Simulation summary

Hg3ZnTe4 (Pmn2_1) | Stillinger-Weber (force field) | unit cell volume: 516.6 Å³ | number of atoms in the cell: 16 | volume per atom: 32.29 Å³
PuOCl (P4/nmm) | MACE-MPA-0 (machine-learned potential) | unit cell volume: 109.4 Å³ | number of formula units Z: 2
Nb12Ta6Bi4O13 (P4/mmm) | DFT (PBEsol) | unit cell volume (Z = 1): 539.7 Å³ | volume per atom: 15.42 Å³
Zn2NiAu (Fm-3m) | PW91 | unit cell volume: 227.2 Å³ | number of atoms in the cell: 16